{"formula": "cubic Zr3P4", "sg": "I-43d", "xc": "HISS", "unit-cell volume (28 atoms) [Å³]": 481.7}
{"formula": "orthorhombic Nb2Fe3Pt3", "sg": "Pmmm", "xc": "MACE-MPA-0 (machine-learned potential)", "unit-cell volume (8 atoms) [Å³]": 115.0}
{"formula": "hexagonal YCu2Al3", "sg": "P6/mmm", "xc": "r2SCAN", "unit-cell volume [Å³]": 98.58, "number of formula units Z": 1}
{"formula": "cubic Al", "sg": "Fm-3m", "xc": "MACE-MPA-0 (machine-learned potential)", "unit-cell volume (4 atoms) [Å³]": 65.88}
{"formula": "tetragonal Mg5InGa", "sg": "P4/mmm", "xc": "r²SCAN+D3(BJ)", "unit-cell volume [Å³]": 153.4, "number of formula units Z": 1}
{"formula": "monoclinic Mg2CdHgZnS5", "sg": "Cm", "xc": "LDA", "unit-cell volume [Å³]": 448.2, "number of formula units Z": 2}
{"formula": "tetragonal NaIn3As2Se2", "sg": "P-4m2", "xc": "LDA", "unit-cell volume [Å³]": 228.8, "number of atoms in the cell": 8, "volume per atom [Å³]": 28.60}
{"formula": "tetragonal ZnInAlS4", "sg": "I-4", "xc": "r2SCAN", "unit-cell volume [Å³]": 313.3, "number of formula units Z": 2}
{"formula": "orthorhombic MgHfNi2", "sg": "Cmmm", "xc": "r²SCAN+rVV10", "unit-cell volume [Å³]": 120.3, "number of formula units Z": 2}
{"formula": "orthorhombic Cs4K3RbHg4Te4", "sg": "P222", "xc": "r2SCAN", "unit-cell volume [Å³]": 662.5, "number of formula units Z": 1}
{"formula": "zinc-blende InSb", "xc": "PBE", "unit-cell volume [Å³]": 289.7, "number of formula units Z": 4}
{"formula": "2H-Si", "xc": "r2SCAN", "unit-cell volume (4 atoms) [Å³]": 80.66, "volume per atom [Å³]": 20.16}